DFT results

AgSiBO₄ (I-4) was studied in r2SCAN meta-GGA, where its hole mass (in the ab plane) equals 3.9 m_e and its hole mass (along c) equals 18 m_e. ZrMnFe (Imma) was studied in r2SCAN meta-GGA, where its permittivity at 633 nm (ε1) equals 1.8 and its permittivity at 633 nm (ε2) equals 29. Within r2SCAN meta-GGA, Hf₂CoAl₃ (P6₃/mmc) is found to have a formation energy of -0.5 eV per atom. Within rev-vdW-DF2, Heusler ScPd₂Sn (Fm-3m) (uniaxial strain ε = +2% along [001]) is found to have a density of states within about 0.2 eV of the Fermi level of 0.513 states/eV per atom, a mean Fermi velocity of 4.793 10⁵ m/s, an energy relative to the unstrained cell of 0.687 meV/atom and a uniaxial stress, positive in tension of 0.590 GPa.